Calculated properties

Hf6CoIr5 (space group P2/m) | r²SCAN | Hf 5d PDOS at E_F (states/eV/Hf atom) 0.54 | Co 3d PDOS at E_F (states/eV/Co atom) 0.22 | Ir 5d PDOS at E_F (states/eV/Ir atom) 0.35
Co5CuHf6 (space group #71) | r²SCAN | volume per atom 16.1 Å³/atom